PBEsol run on Ba2P7Br (P21/m), neutral P interstitial, 40-atom cell finished: computed widest gap near the Fermi level = 0.821 eV, computed gap between filled and empty levels = 0.000 eV
r²SCAN + spin-orbit coupling run on AsKZn (P6_3/mmc), conduction-band electrons finished: highest power factor over relaxation time (with a coefficient of at least 100 microvolt per K, 300 K) = 1.6 ×10¹⁰ W/(m K² s), highest power factor over relaxation time (with a coefficient of at least 100 microvolt per K, 600 K) = 4.5 ×10¹⁰ W/(m K² s)
PBEsol run on FePtP6 (C2/m) finished: density of states within about 0.4 eV of the Fermi level = 0.094 states/eV per atom
r2SCAN run on Ag5Ga (C2/m) finished: formation energy = 0.00 eV per atom
r²SCAN + spin-orbit coupling run on Ba3CdO8Si2 (P-3m1) finished: valence spin splitting = 0.00 meV, valence spin splitting coefficient α = 0.00 eV Å, conduction spin splitting = 0.00 meV, conduction spin splitting coefficient α = 0.00 eV Å
r²SCAN+rVV10 run on CrS2 (P-3m1) finished: magnetic moment = 0.71 μB per atom
r2SCAN run on F6Fr2GdK (P-1) finished: field gradient Vzz (Gd) = 0.12 ×10²¹ V/m², field gradient's asymmetry (Gd) = 0.22, quadrupole coupling size (Gd) = 3.69 MHz, highest NQR line (Gd) = 1.86 MHz
r²SCAN+rVV10 with HSE06 band edges run on Pm-3m LuMg(111) on P42/mnm MgTa2O6(101) (remark: this method failed a lab check: a barrier's change between two metals on one substrate) finished: electron barrier = 0.27 eV, hole barrier = 4.17 eV